With r2SCAN+U, we obtain for Zn2V3O8 (#12) an effective mass of electrons of 7.80 m0. Calculations on Nb2Co2AlBi (#122) with r2SCAN yield an effective mass of electrons of 0.79 m0. Calculations on FrPaB2O6 (#31) with r2SCAN yield an effective mass of electrons of 37.00 m0. Calculations on tristrontium aluminate (#139) (+2.4% biaxial strain in the (100) plane, other dimensions held) with MS0 yield an effective mass of electrons of 0.55 m0. With r2SCAN+U, we obtain for SrLaMnTiO6 (#1) an effective mass of electrons of 1.30 m0. With PBEsol, we obtain for MgGeF4 (#38) an effective mass of electrons of 0.49 m0. With r2SCAN, we obtain for Cs2KPu3O12 (R-3m) an effective mass of electrons of 2.20 m0. Calculations on TlCrGe2Br8 (P-3) with r2SCAN+U+rVV10 yield an effective mass of electrons of 2.30 m0. With r2SCAN+U, we obtain for CrZrO4 (#1) an effective mass of electrons of 14.00 m0. Calculations on Ba2FeWO6 (#71) with r2SCAN+U yield an effective mass of electrons of 1.40 m0. With r2SCAN+rVV10, we obtain for CaSnI (R-3m) an effective mass of electrons of 0.33 m0. Calculations on Cs2Hg3I8·H2O (#8) with r2SCAN+rVV10 yield an effective mass of electrons of 0.35 m0. With PBEsol, we obtain for Mg4As2O (#139) an effective mass of electrons of 0.27 m0. With r2SCAN+rVV10, we obtain for RbSrGeCl5 (C2/c) an effective mass of electrons of 2.00 m0. Calculations on Ag2B2Te3Se (#5) with r2SCAN yield an effective mass of electrons of 0.24 m0. With SCAN, we obtain for AgScSe2 (#156) (on the lattice of AgAlSe2) an effective mass of electrons of 0.63 m0. With r2SCAN, we obtain for LaLiSTe (#166) an effective mass of electrons of 1.32 m0. With r2SCAN, we obtain for SrYF5 (P4/mmm) an effective mass of electrons of 0.93 m0. Calculations on KSnSb (#186) with r2SCAN+rVV10 yield an effective mass of electrons of 0.27 m0. With r2SCAN, we obtain for Ag4SiGeS6 (Cm) (at 6 GPa) (remark: doubtful) an effective mass of electrons of 0.30 m0. With r2SCAN+U, we obtain for BiNiIrO6 (P42nm) an effective mass of electrons of 0.63 m0. With r2SCAN, we obtain for Tl2Ni3Se4 (Fmmm) an effective mass of electrons of 0.45 m0. With rSCAN, we obtain for Mg2CdZnO4 (#156) (+2.4% biaxial strain in the (0001) plane, other dimensions held) an effective mass of electrons of 0.28 m0. With r2SCAN, we obtain for Au3Cu3P2S8 (#1) an effective mass of electrons of 0.85 m0.